Ca$_2$PtH$_4$ (I4/mmm) | PBEsol | G$_{VRH}$: 38.31 GPa | E$_{Hill}$: 94.49 GPa | elastic constant C$_{11}$: 108.1 GPa | elastic constant C$_{12}$: 31.54 GPa | elastic constant C$_{13}$: 32.88 GPa
Nb$_2$Se$_3$ (P2$_1$/m), ε$_{biax}$ = +3.6% in the (100) plane, all other strains zero | r²SCAN | mean NN distance: 2.592 Å | minimum first-shell distance around Se: 2.527 Å | maximum distance from Se to its first-shell neighbors: 3.193 Å
TaNi5 (P-62m), -1.5% uniaxial strain along [0001] | PBEsol | volume per atom: 11 Å^3/atom
K$_2$Hg$_3$Ge$_2$Te$_8$ (C2) | r2SCAN+rVV10 | number of electrons in occupied 4p states per Ge atom: 2.5 | number of electrons in occupied 5s states per Te atom: 1.8 | centre of gravity of the occupied Te 5s states with respect to the top of the valence band: -10.82 eV | number of electrons in occupied 5p states per Te atom: 4.6 | centre of gravity of the occupied Te 5p states with respect to the top of the valence band: -2.13 eV
SrCaAuSi$_3$ (Fmmm), neutral strontium antisite on the calcium site (SrCa), 24 atoms per supercell | r2SCAN+SOC | average DOS within approximately ±0.4 eV of the Fermi level: 0.198 states/eV per atom
ordered MgS$_{0.5}$Se$_{0.5}$ (R$\bar{3}$m), under an applied pressure of 2.5 GPa | PET-OMAD-S (machine-learned potential) | volume per atom: 18 Å^3/atom
Cs$_2$LiYBi$_2$ (Ibam) | r2SCAN+rVV10 | volume per atom: 41 Å^3/atom
SrNi$_2$As$_2$ (I4/mmm) | r2SCAN+rVV10 | ρ: 6.60 g/cm^3 | formation energy with respect to competing phases: -8 meV/atom | atomization energy per atom: 4.32 eV/atom | N(E$_F$): 0.63 per eV per atom
Cu$_5$O$_4$(PO$_4$)$_2$ (P$\bar{1}$) | r²SCAN | highest spin moment in any atom-centred sphere: 0.98 Bohr magnetons
WN(10$\bar{1}$2) on CaZrO$_3$(010) | r2SCAN+rVV10 | shortest nearest-neighbor distance across the interface: 1.96 Å | interface dipole barrier: 1.34 eV
SnSi2Ge4C (Pm) | SOGGA11 | mixing energy relative to SnSi$_6$C and SnGe$_6$C in the Pm structure: 30.10 meV/atom
Cs3TlNp2Se6 (C2/m) | r2SCAN+rVV10 | electron effective mass along b: 6.0 m0 | m$_e$* at 24° from [101]: 19 m0
Ti$_6$Zn$_5$Al (Cmmm) | r²SCAN | real part of the dielectric constant at a wavelength of 633 nm: -1.1 | imaginary dielectric function ε$_2$(633 nm): 23
ZrCoSi (Pnma) | r²SCAN | orbital-resolved DOS at E$_F$ for Zr 4d (eV⁻¹ per Zr atom): 0.58 | orbital-resolved DOS at E$_F$ for Co 3d (eV⁻¹ per Co atom): 0.54 | orbital-resolved DOS at E$_F$ for Si 3p (eV⁻¹ per Si atom): 0.14
TmAc2ScS6 (No. 14) | r²SCAN | energy offset between the first and second valence bands: 0.04 eV
K$_3$Cl$_2$I (P$\bar{3}$m1), (11$\bar{2}$0) facet, 11.4 Å thin film | rVV10 | surface ionization energy: 5.3 eV
Gd5As2O10Br (C2/m) | r²SCAN | E above hull: 0.0 meV/atom | atomization energy per atom: 6.13 eV/atom | ρ: 7.16 g/cm^3
Li2IrIn (F-43m) | r²SCAN | modulus of rigidity: 29.8 GPa | Young's modulus: 80.5 GPa | Poisson ratio: 0.35 | ρ: 8.68 g/cm^3 | bulk modulus (K): 90.9 GPa | universal anisotropy index A^U: 3.3
NaCaLaF$_6$ (P3), ε$_{biax}$ = -3% in the (0001) plane, all other strains zero | PBEsol | static k value: 9
Ag6ZnF8 (R-3) | r²SCAN | vibrational Helmholtz free energy at 50 K: 30 meV/atom | vibrational Helmholtz free energy at 100 K: 24 meV/atom | vibrational Helmholtz free energy at 200 K: 2 meV/atom | vibrational Helmholtz free energy at 298 K: -31 meV/atom | vibrational Helmholtz free energy at 600 K: -176 meV/atom | vibrational Helmholtz free energy at 1000 K: -427 meV/atom
CuZnTe2 (I-42d), (103) surface | r2SCAN+rVV10 | E$_{vac}$ − E$_F$: 5.2 eV
HfH$_2$(101) on Ag$_2$O$_3$(010) | r2SCAN+rVV10 (remark: this method failed a lab check: work of separation) | work of interfacial separation: 10.2 J/m^2
BaNi$_2$Cu (R3m) | r²SCAN | number of electrons in occupied 5p states per Ba atom: 6.0 | E$_F$-referenced center of mass of the occupied Ba 5p partial DOS: -13.90 eV | number of electrons in occupied 3d states per Ni atom: 9.0 | E$_F$-referenced center of mass of the occupied Ni 3d partial DOS: -1.67 eV | number of electrons in occupied 3d states per Cu atom: 9.8 | E$_F$-referenced center of mass of the occupied Cu 3d partial DOS: -3.18 eV
YLuVAsO$_8$ (I$\bar{4}$m2) | r²SCAN | ρ: 5.538 g/cm^3 | mean NN distance: 1.793 Å | cell length a: 7.045 Å | c: 6.256 Å | average distance from Y to its 8 nearest neighbors: 2.347 Å | average distance from Lu to its 8 nearest neighbors: 2.338 Å
CsLiMgS$_2$ (C2/m) | r2SCAN+rVV10 | E above hull: 21 meV/atom | atomization energy per atom: 3.67 eV/atom | ρ: 3.07 g/cm^3
wurtzite AgI | r2SCAN+rVV10 and r2SCAN | average energy of the polar longitudinal-optic modes: 15 meV
Sr$_3$Mg$_4$Si$_4$ (Immm) | r²SCAN | stiffness coefficient c$_{11}$: 107 GPa | stiffness coefficient c$_{12}$: 32.9 GPa | stiffness coefficient c$_{13}$: 17.0 GPa | stiffness coefficient c$_{22}$: 89.9 GPa | stiffness coefficient c$_{23}$: 19.3 GPa | stiffness coefficient c$_{33}$: 125 GPa
NaVS2 (R3m) | r²SCAN | centroid of the phonon DOS: 209 1/cm | Debye temperature from the mean lattice vibrational frequency: 402 K | largest gap in the phonon spectrum: 0 1/cm | ZPE: 39.0 meV/atom | c$_v$ at 298 K: 0.659 kJ/(kg K)
Tb$_3$CuSiSe$_7$ (P6$_3$), cobalt substituting for copper (CoCu), in the growth environment that most promotes this defect | r2SCAN with HSE06 band edges | energy of defect formation with the Fermi level at the gap centre: 0.57 eV
NbRhPb (F-43m) | MS2 | volume per atom: 20 Å^3/atom
C$_{10}$H$_8$N$_2$S$_2$ (P2$_1$/c), under an applied pressure of 4.5 GPa | HSE06+D3 | maximum distance from S to its first-shell neighbors: 1.730 Å | ΔV/V: -18.92 %
C$_{11}$H$_{10}$Cl$_2$CuIN$_2$S$_2$ (P$\bar{1}$), (010) facet, terminated by H over S, C and CHS, from the bulk band edges | HSE06 | conduction band minimum below the vacuum level: 1.9 eV